First-principles data

amorphous HfO2–ZrO2–SrO (51 mol% HfO2, 40 mol% ZrO2, 9 mol% SrO) by r2SCAN+rVV10 (remark: a learned potential made the glass; this method failed its lab check; its conductivities tend to be low) → kAF (T = 300 K) 0.852 W/m-K, thermal diffusivity κ/(ρc) at room temperature 0.348 mm²/s
amorphous Si73Al27 oxynitride with 63% N by r2SCAN+rVV10 (remark: a learned potential made the glass; this method failed its lab check; its conductivities tend to be low) → kAF (T = 300 K) 1.33 W/m-K, thermal diffusivity κ/(ρc) at room temperature 0.623 mm²/s
amorphous SnO2–In2O3–WO3 (60.3 mol% SnO2, 28.2 mol% In2O3, 11.5 mol% WO3) by r2SCAN+rVV10 (remark: a learned potential made the glass; this method failed its lab check; its conductivities tend to be low) → kAF (T = 300 K) 0.746 W/m-K, thermal diffusivity κ/(ρc) at room temperature 0.310 mm²/s
amorphous La53Ta27Al15Hf5 oxide by r2SCAN+rVV10 (remark: a learned potential made the glass; this method failed its lab check; its conductivities tend to be low) → kAF (T = 300 K) 0.695 W/m-K, thermal diffusivity κ/(ρc) at room temperature 0.320 mm²/s
amorphous HfO2–SiO2–ZrO2 (62 mol% HfO2, 27 mol% SiO2, 11 mol% ZrO2) by r2SCAN+rVV10 (remark: a learned potential made the glass; this method failed its lab check; its conductivities tend to be low) → kAF (T = 300 K) 0.705 W/m-K, thermal diffusivity κ/(ρc) at room temperature 0.305 mm²/s
amorphous As24Se76 (at.%) by r2SCAN+rVV10 (remark: a learned potential made the glass; this method failed its lab check; its conductivities tend to be low) → kAF (T = 300 K) 0.142 W/m-K, thermal diffusivity κ/(ρc) at room temperature 0.108 mm²/s
amorphous ZrO2–La2O3–TiO2–SiO2 (58.6 mol% ZrO2, 14.9 mol% La2O3, 13.8 mol% TiO2, 12.6 mol% SiO2) by r2SCAN+rVV10 (remark: a learned potential made the glass; this method failed its lab check; its conductivities tend to be low) → kAF (T = 300 K) 0.829 W/m-K, thermal diffusivity κ/(ρc) at room temperature 0.359 mm²/s
amorphous Ge20Te45S35 (at.%) by r2SCAN+rVV10 (remark: a learned potential made the glass; the alloy has partly unmixed; this method failed its lab check; its conductivities tend to be low) → kAF (T = 300 K) 0.136 W/m-K, thermal diffusivity κ/(ρc) at room temperature 0.112 mm²/s